## MnTa2O6 (P42/mnm)
r2SCAN+U shifted to the HSE06 gap results
onset of direct absorption at 1 per μm: 3.46 eV
calculated onset above band gap: 0.24 eV
onset of direct absorption at 10 per μm: 3.82 eV
direct absorption at 589 nm: 0.00 per μm
efficiency of an ideal solar cell 0.5 μm thick by direct absorption: 1.4 %

## Ba$_2$As$_6$O$_{11}$ (P$\bar{1}$)
r2SCAN shifted to the HSE06 gap results
onset of direct absorption at 1 per μm: 4.59 eV
calculated onset above band gap: 0.10 eV
onset of direct absorption at 10 per μm: 4.93 eV
direct absorption at 589 nm: 0.00 per μm
efficiency of an ideal solar cell 0.5 μm thick by direct absorption: 0.0 %

## C$_6$H$_8$MnN$_2$O$_4$S (Cmcm)
r2SCAN+rVV10 shifted to the HSE06 gap results
onset of direct absorption at 1 per μm: 4.11 eV
calculated onset above band gap: 0.00 eV
onset of direct absorption at 10 per μm: 4.31 eV
direct absorption at 589 nm: 0.00 per μm
efficiency of an ideal solar cell 0.5 μm thick by direct absorption: 0.0 %

## Ca$_2$Fe$_3$Sb(PO$_4$)$_6$ (R3)
r2SCAN+U shifted to the HSE06 gap results
onset of direct absorption at 1 per μm: 4.10 eV
calculated onset above band gap: 0.17 eV
onset of direct absorption at 10 per μm: 4.41 eV
direct absorption at 589 nm: 0.00 per μm
efficiency of an ideal solar cell 0.5 μm thick by direct absorption: 0.0 %

## Y$_2$Mn$_3$Sb$_3$O$_{14}$ (C2/m)
r2SCAN+U shifted to the HSE06 gap results
onset of direct absorption at 1 per μm: 3.33 eV
calculated onset above band gap: 0.52 eV
onset of direct absorption at 10 per μm: 5.22 eV
direct absorption at 589 nm: 0.00 per μm
efficiency of an ideal solar cell 0.5 μm thick by direct absorption: 2.1 %

## tin(II) chloride fluoride (Pnma)
r2SCAN+rVV10 shifted to the HSE06 gap results
onset of direct absorption at 1 per μm: 4.57 eV
calculated onset above band gap: 0.33 eV
onset of direct absorption at 10 per μm: 4.73 eV
direct absorption at 589 nm: 0.00 per μm
efficiency of an ideal solar cell 0.5 μm thick by direct absorption: 0.0 %

## BiSiF$_7$ (P2$_1$)
r2SCAN shifted to the HSE06 gap + SOC results
onset of direct absorption at 1 per μm: 6.11 eV
calculated onset above band gap: 0.15 eV
onset of direct absorption at 10 per μm: 6.19 eV
direct absorption at 589 nm: 0.00 per μm
efficiency of an ideal solar cell 0.5 μm thick by direct absorption: 0.0 %

## KCu$_2$H$_3$ (Cmcm)
r2SCAN shifted to the HSE06 gap results
onset of direct absorption at 1 per μm: 3.00 eV
calculated onset above band gap: 0.34 eV
onset of direct absorption at 10 per μm: 3.18 eV
direct absorption at 589 nm: 0.00 per μm
efficiency of an ideal solar cell 0.5 μm thick by direct absorption: 3.9 %

## C7H13Cl2Mo2NO6 (P-1)
r2SCAN+rVV10 shifted to the HSE06 gap results
onset of direct absorption at 1 per μm: 3.38 eV
calculated onset above band gap: 0.05 eV
onset of direct absorption at 10 per μm: 3.87 eV
direct absorption at 589 nm: 0.00 per μm
efficiency of an ideal solar cell 0.5 μm thick by direct absorption: 1.7 %

## KPaUO$_6$ (Imma)
r2SCAN shifted to the HSE06 gap + SOC results
onset of direct absorption at 1 per μm: 3.63 eV
calculated onset above band gap: 0.16 eV
onset of direct absorption at 10 per μm: 4.49 eV
direct absorption at 589 nm: 0.00 per μm
efficiency of an ideal solar cell 0.5 μm thick by direct absorption: 0.7 %

## Cs$_4$Ac$_3$BiS$_8$ (R$\bar{3}$m)
r2SCAN+rVV10 shifted to the HSE06 gap results
onset of direct absorption at 1 per μm: 3.70 eV
calculated onset above band gap: 0.35 eV
onset of direct absorption at 10 per μm: 3.88 eV
direct absorption at 589 nm: 0.00 per μm
efficiency of an ideal solar cell 0.5 μm thick by direct absorption: 0.5 %

## Nd$_2$HgO$_4$ (C2/m)
r2SCAN shifted to the HSE06 gap results
remark: 4f levels left out
onset of direct absorption at 1 per μm: 4.10 eV
calculated onset above band gap: 0.34 eV
onset of direct absorption at 10 per μm: 4.66 eV
direct absorption at 589 nm: 0.00 per μm
efficiency of an ideal solar cell 0.5 μm thick by direct absorption: 0.0 %

## Rb$_2$H(BH$_4$) (Imm2)
r2SCAN shifted to the HSE06 gap results
onset of direct absorption at 1 per μm: 4.85 eV
calculated onset above band gap: 0.01 eV
onset of direct absorption at 10 per μm: 4.99 eV
direct absorption at 589 nm: 0.00 per μm
efficiency of an ideal solar cell 0.5 μm thick by direct absorption: 0.0 %

## PmCl3 (P63/mmc)
r2SCAN+rVV10 shifted to the HSE06 gap results
remark: 4f levels left out
onset of direct absorption at 1 per μm: 5.01 eV
calculated onset above band gap: 0.61 eV
onset of direct absorption at 10 per μm: 5.78 eV
direct absorption at 589 nm: 0.00 per μm
efficiency of an ideal solar cell 0.5 μm thick by direct absorption: 0.0 %

## lithium copper pyrophosphate (C2/c)
r2SCAN shifted to the HSE06 gap results
onset of direct absorption at 1 per μm: 4.44 eV
calculated onset above band gap: 0.04 eV
onset of direct absorption at 10 per μm: 5.22 eV
direct absorption at 589 nm: 0.00 per μm
efficiency of an ideal solar cell 0.5 μm thick by direct absorption: 0.0 %

## Rb$_4$LaCe$_3$Se$_8$ (R$\bar{3}$m)
r2SCAN+rVV10 shifted to the HSE06 gap results
onset of direct absorption at 1 per μm: 3.12 eV
calculated onset above band gap: 0.13 eV
onset of direct absorption at 10 per μm: 4.92 eV
direct absorption at 589 nm: 0.00 per μm
efficiency of an ideal solar cell 0.5 μm thick by direct absorption: 2.5 %

## Sr10(PO4)6S (P-3)
r2SCAN shifted to the HSE06 gap results
onset of direct absorption at 1 per μm: 5.32 eV
calculated onset above band gap: 0.61 eV
onset of direct absorption at 10 per μm: 5.45 eV
direct absorption at 589 nm: 0.00 per μm
efficiency of an ideal solar cell 0.5 μm thick by direct absorption: 0.0 %

## calcium chromite (Cmcm)
r2SCAN+U shifted to the HSE06 gap results
onset of direct absorption at 1 per μm: 4.38 eV
calculated onset above band gap: 0.11 eV
onset of direct absorption at 10 per μm: 4.73 eV
direct absorption at 589 nm: 0.00 per μm
efficiency of an ideal solar cell 0.5 μm thick by direct absorption: 0.0 %

## MnGa2I2Br6 (C2/m)
r2SCAN+U+rVV10 shifted to the HSE06 gap results
onset of direct absorption at 1 per μm: 3.99 eV
calculated onset above band gap: 0.34 eV
onset of direct absorption at 10 per μm: 4.67 eV
direct absorption at 589 nm: 0.00 per μm
efficiency of an ideal solar cell 0.5 μm thick by direct absorption: 0.1 %

## RbPbSbBr$_6$ (P312)
r2SCAN shifted to the HSE06 gap + SOC results
onset of direct absorption at 1 per μm: 3.13 eV
calculated onset above band gap: 0.08 eV
onset of direct absorption at 10 per μm: 3.41 eV
direct absorption at 589 nm: 0.00 per μm
efficiency of an ideal solar cell 0.5 μm thick by direct absorption: 3.4 %

## Bi6HfO8(PO4)2 (C2)
r2SCAN shifted to the HSE06 gap results
onset of direct absorption at 1 per μm: 4.22 eV
calculated onset above band gap: 0.10 eV
onset of direct absorption at 10 per μm: 5.19 eV
direct absorption at 589 nm: 0.00 per μm
efficiency of an ideal solar cell 0.5 μm thick by direct absorption: 0.0 %

## Ba$_2$BiNbO$_6$ (C2/m)
r2SCAN shifted to the HSE06 gap + SOC results
onset of direct absorption at 1 per μm: 2.84 eV
calculated onset above band gap: 0.12 eV
onset of direct absorption at 10 per μm: 3.41 eV
direct absorption at 589 nm: 0.00 per μm
efficiency of an ideal solar cell 0.5 μm thick by direct absorption: 6.5 %

## Y$_2$H$_2$Br$_3$Cl (P3m1)
r2SCAN+rVV10 shifted to the HSE06 gap results
onset of direct absorption at 1 per μm: 4.82 eV
calculated onset above band gap: 0.08 eV
onset of direct absorption at 10 per μm: 4.92 eV
direct absorption at 589 nm: 0.00 per μm
efficiency of an ideal solar cell 0.5 μm thick by direct absorption: 0.0 %

## GeTa$_2$O$_6$ (Cc)
r2SCAN shifted to the HSE06 gap results
onset of direct absorption at 1 per μm: 3.37 eV
calculated onset above band gap: 0.04 eV
onset of direct absorption at 10 per μm: 3.75 eV
direct absorption at 589 nm: 0.00 per μm
efficiency of an ideal solar cell 0.5 μm thick by direct absorption: 1.8 %